DFT results

## C₁₀H₆O₂N₂F₆ (P-1)
r2SCAN+rVV10 results
average Bader charge of C: 0.77 e
average Bader charge of H: 0.24 e
average Bader charge of O: -1.22 e
average Bader charge of N: -1.34 e
average Bader charge of F: -0.67 e

## CoSi₃Zr₂ (P6₃/mmc)
vdW-DF3-opt1 results
cell volume per atom: 14.4 Å³ per atom

## CdMoNpO₆ (P4₂nm)
r2SCAN results
formation energy from the elements: -2.38 eV/atom

## MnSnVO6 (P-31c)
r2SCAN+U+rVV10 results
calculated density: 5.14 g cm⁻³
energy above the lowest-energy combination of other phases: 278 meV atom⁻¹